antifluorite Li2O / DFT (PBE) / volume of the unit cell (Z = 4) 99.03 Å³ / volume per atom 8.253 Å³
GePb3 (I-42d) / DFT (LDA) / volume of the unit cell (Z = 4) 528.6 Å³
Ni2BiPO6 (Cmcm) / PBE+U / unit cell volume (40 atoms) 497.2 Å³ / volume per atom 12.43 Å³
ordered Zr0.25Ti0.75N (C2/m) / MACE-MPA-0 (machine-learned potential) / unit cell volume (16 atoms) 164.6 Å³
FeMn2Ni3 (P4mm) / DFT (PBEsol) / conventional cell volume (6 atoms) 62.88 Å³ / volume per atom 10.48 Å³
Fe6In2Sn3Pb (Imm2) / DFT (r2SCAN) (remark: not the ground state) / volume of the conventional unit cell 446.3 Å³ / number of formula units Z 2 / volume per atom 18.60 Å³
Cr5Te4Se4 (C2/m) / DFT (r2SCAN) / unit cell volume 607.9 Å³ / number of formula units Z 2
CuMn2O4H (C2/m) / DFT (r2SCAN) / volume of the unit cell (16 atoms) 163.7 Å³
Hf2VGe2 (P4/mbm) / DFT (r2SCAN) / unit cell volume 171.6 Å³ / number of formula units Z 2 / volume per atom 17.16 Å³
hexagonal delafossite CuScO2 / hybrid DFT (HSE06) / volume of the unit cell 102.2 Å³ / number of formula units Z 2 / volume per atom 12.78 Å³
HfZrPt2S6Se2 (Cm) / rev-vdW-DF2 / unit cell volume 509.2 Å³ / number of formula units Z 2 / volume per atom 21.22 Å³
BaSrF4 (P4/nmm) / PET-MAD-S 1.6 (machine-learned potential) / cell volume 215.4 Å³ / number of formula units Z 2 / volume per atom 17.95 Å³